{"compound": "Mo2SSe2Te", "space_group": "Cm", "system": "sheet, 1 layer", "method": "rVV10", "remark": "doubtful", "surface ionization energy [eV]": 5.07}